Q: What does PET-MAD-S 1.6 (machine-learned potential) give for Sr3CaBr8 (space group I4/mmm) (+3% uniaxial strain along [001], other dimensions held)?
A: The lowest optical-branch frequency at the BZ center (negative for an imaginary mode) is -27.71 cm⁻¹.

Q: What does MACE-MPA-0 (machine-learned potential) give for K₄AuHCl₂ (space group P2/m, #10)?
A: The lowest optical-branch frequency at the BZ center (negative for an imaginary mode) is 39.25 cm⁻¹.

Q: What does SG4 give for NaLi₂Sb (space group R3m, #160)?
A: The lowest optical-branch frequency at the BZ center (negative for an imaginary mode) is 108.1 cm⁻¹.

Task: estimate the PBEsol result for L10 VPt (under uniaxial strain of +2% in the [001] direction, other dimensions fixed).
Answer: lowest optical-branch frequency at the BZ center (negative for an imaginary mode) 163.3 cm⁻¹